Crystal & Symmetry & Theory & C_abs/V of a small sphere in water (400–700 nm) [μm²/μm³] & C_abs/V of a small sphere in water (700–1350 nm) [μm²/μm³] \\
\hline
monoclinic BaPdAuBi2 & P21/m, No. 11 & r2SCAN+rVV10 & 21 & 7.6 \\
monoclinic ZnIn & P21/m, No. 11 & r2SCAN meta-GGA & 5.8 & 2.4 \\
tetragonal ordered SrMg0.5Zn0.5 & P4/mmm, No. 123 & r2SCAN meta-GGA & 37 & 8.1 \\
bcc iron & - & r2SCAN meta-GGA & 15 & 7.2 \\
tetragonal Ti3Co2Rh & P4/mmm, No. 123 & r2SCAN meta-GGA & 8.7 & 6.3 \\
monoclinic ZrPdSi3 & P2/m, No. 10 & r2SCAN meta-GGA & 12 & 4.5 \\
tetragonal Ti5Ru4Ag & P4/mmm, No. 123 & r2SCAN meta-GGA & 7.8 & 4.0 \\
orthorhombic Ba3PdGa3 & Cmcm, No. 63 & r2SCAN meta-GGA & 18 & 6.5 \\
tetragonal SrCo2Sb2 & I4/mmm, No. 139 & r2SCAN meta-GGA & 21 & 8.1 \\
orthorhombic Sc8Ru2In & Imm2, No. 44 & r2SCAN meta-GGA & 13 & 4.8 \\
tetragonal NbVCo2 & P4/mmm, No. 123 & r2SCAN meta-GGA & 8.0 & 4.7 \\
cubic Au7Zn & Fm-3m, No. 225 & r2SCAN meta-GGA & 29 & 1.5 \\
orthorhombic Sc2Rh5B4 & Fmmm, No. 69 & r2SCAN meta-GGA & 16 & 4.4 \\
Sc8CO3S3 & R-3m & r2SCAN meta-GGA & 34 & 7.5 \\
rhombohedral HgMnTe2 & R3m, No. 160 & r2SCAN+rVV10 & 20 & 6.8 \\
orthorhombic Zr3PdPt2InAl2 & Amm2, No. 38 & r2SCAN meta-GGA & 13 & 3.9 \\